Simulation summary

1. ZnCu3Ba (#11): r2SCAN plasma energy 3.68 eV, rms band velocity at the Fermi level 4.69 ×10⁵ m/s, resistivity–mean free path product (ρλ) 18.8 ×10⁻¹⁶ Ω m², lowest free-carrier plasma energy 2.22 eV, max. plasma freq. 4.59 eV, product of resistivity and electron mean free path along the most favourable axis 12.3 ×10⁻¹⁶ Ω m²
2. TeO2 (#15), hydrogen at an interstitial site (H_{i}): r2SCAN+rVV10 with HSE06 band edges (0/1+) charge transition level above the VBM 2.63 eV, (0/1+) charge transition level below the CBM 1.14 eV